DFT results

Cs3NaTi2Cl9 in C2/m was studied in HSE06, where its size of the largest magnetic moment inside any titanium atomic sphere equals 1.19 μ_B.
Within HSE06, Mn₆OF₁₁ in C2 is found to have a size of the largest magnetic moment inside any manganese atomic sphere of 4.28 μ_B.
K₂CoI₄ in P2₁/m was studied in HSE06, where its size of the largest magnetic moment inside any cobalt atomic sphere equals 2.60 μ_B.
MgVF₆ in C2 was studied in HSE06, where its size of the largest magnetic moment inside any vanadium atomic sphere equals 0.78 μ_B.
ZnMnF₆ in R-3 was studied in HSE06, where its size of the largest magnetic moment inside any manganese atomic sphere equals 2.54 μ_B.
Within HSE06, Cs₂AgNiCl₆ in I4/mmm is found to have a size of the largest magnetic moment inside any nickel atomic sphere of 1.60 μ_B and a size of the largest magnetic moment inside any silver atomic sphere of 0.32 μ_B.
KCaRu₂O₈ in P-3m1 was studied in HSE06, where its size of the largest magnetic moment inside any ruthenium atomic sphere equals 0.61 μ_B and its size of the largest magnetic moment inside any oxygen atomic sphere equals 0.16 μ_B.
LaNiIrGe₂ in I-4m2 was studied in HSE06, where its size of the largest magnetic moment inside any nickel atomic sphere equals 0.74 μ_B and its size of the largest magnetic moment inside any iridium atomic sphere equals 0.12 μ_B.
Sr4FePtO8 in Cmmm was studied in HSE06, where its size of the largest magnetic moment inside any iron atomic sphere equals 3.54 μ_B and its size of the largest magnetic moment inside any platinum atomic sphere equals 0.12 μ_B.
Within HSE06, RbMnF₄·H₂O in C2/c is found to have a size of the largest magnetic moment inside any manganese atomic sphere of 3.29 μ_B. Experiment gives RbMnF4(H2O) (phase not stated) an ordered moment of 3.46 μB (powder, for Mn, neutron diffraction).
AgPdO₂ in Pmna was studied in HSE06, where its size of the largest magnetic moment inside any silver atomic sphere equals 0.44 μ_B.